DFT results

Task: estimate the r2SCAN+D3(BJ) result for HgPF6Br [P1].
Answer: volume of the conventional unit cell 140.4 Å³, number of atoms in the cell 9 and volume per atom 15.60 Å³

Q: What does PBE give for Li2ClBr [P4/mmm]?
A: The unit cell volume is 76.15 Å³ and the number of formula units Z is 1.

Q: What does SevenNet-l3i5 (machine-learned potential) give for SrAu2Ge2 [Fmmm]?
A: The cell volume V is 447.1 Å³ and the number of formula units Z is 4.

Task: estimate the PBEsol result for Ni2GeSi [P21/m].
Answer: volume of the conventional unit cell (8 atoms) 100.1 Å³

Task: estimate the r2SCAN result for IrMo3 [P-6m2].
Answer: cell volume (Z = 1) 61.41 Å³ and volume per atom 15.35 Å³

Task: estimate the r2SCAN+rVV10 result for LiBiO3 [Pnna].
Answer: conventional cell volume (20 atoms) 240.6 Å³

Q: What does PBEsol give for V3CrAl2C2 [P3m1]?
A: The unit cell volume is 91.64 Å³, the number of atoms in the cell is 8 and the volume per atom is 11.46 Å³.

Q: What does BEEF-vdW give for SrCsAs [P4/nmm]?
A: The cell volume (6 atoms) is 259.3 Å³.